formula & space group & system & functional & result \\
\hline
Hf$_2$GaN & R3m & - & DFT-LDA & DOS within ~0.2 eV of E$_F$ 0.348 states/eV per atom; average electron speed at the Fermi level 5.051 10⁵ m/s \\
Sr$_4$Fe$_4$O$_{11}$ & Cmmm & temperature: 300 K & r2SCAN+U & phonon frequency below which 50% of the heat is carried for a grain size of 100 nm 94 cm⁻¹; phonon frequency below which 90% of the heat is carried for a grain size of 100 nm 357 cm⁻¹ \\
GdB3O6 & C2/c & at 300 K & r²SCAN & κ$_{ph}$ 4.1 W m⁻¹ K⁻¹; κ$_{lat}$ without phonon-isotope scattering 4.2 W m⁻¹ K⁻¹; lattice thermal conductivity κ$_L$ for 100 nm grains 3.6 W m⁻¹ K⁻¹; lattice thermal diffusivity (D$_{lat}$) 1.7 mm²/s; C$_V$/V 2.40 MJ/(m³ K); heat-capacity-weighted anharmonic linewidth (% of frequency) 2.2 \\
MoCo$_2$Rh & Cmcm & - & r²SCAN & d ln M/d ln V 1.92; bulk modulus under hydrostatic loading 244 GPa \\
GdOCl & P4/nmm & - & r²SCAN & maximum spin moment within an atomic sphere 6.86 μ_B \\
Cs$_2$Hf$_{15}$Al$_3$Bi$_6$ & P-3m1 & - & r2SCAN+rVV10 & mass per unit volume 10.60 g cm⁻³; E$_{compound}$ − E$_{competing}$ phases 46 meV atom⁻¹; crystal binding energy relative to isolated atoms 5.24 eV per atom; density of states at the Fermi level 0.68 per eV per atom \\
cubic Laves phase GdPt$_2$ & - & - & r²SCAN & absolute value of the spin moment μ$_S$ at the Gd site (SOC included) 7.08 μ_B; net spin moment with SOC 7.13 μB per formula unit \\
CuAu$_2$GeTe$_4$ & I-4 & - & r2SCAN+rVV10 & calculated electronic band gap E$_g$ with SOC included 0.00 eV \\
C15 NbCr$_2$ & Fd-3m & - & HSE & lowest optical phonon frequency at Γ (imaginary shown as negative) 201.5 cm⁻¹ \\
Pd6Ag2S & Fm-3m & - & r²SCAN & volume-specific absorption cross-section σ$_{abs}$/V of a small sphere in H₂O (400–700 nm) 16 μm²/μm³; volume-specific absorption cross-section σ$_{abs}$/V of a small sphere in H₂O (700–1350 nm) 7.4 μm²/μm³ \\
Ca$_2$RuPt$_3$Si$_4$ & P-4m2 & - & r²SCAN & ω$_p$ 4.18 eV; rms electron group velocity at E$_F$ 5.34 ×10⁵ m/s; product of resistivity and mean free path 16.2 ×10⁻¹⁶ Ω m²; smallest principal plasma frequency 3.15 eV; largest intraband plasma frequency 4.62 eV; product of resistivity and electron mean free path along the most favourable axis 13.3 ×10⁻¹⁶ Ω m² \\
NbMnCoPt & Pmmm & - & r²SCAN & Mn quadrupolar coupling constant C$_Q$ (absolute value) 10.5 MHz; max. NQR freq. (Mn) 3.11 MHz \\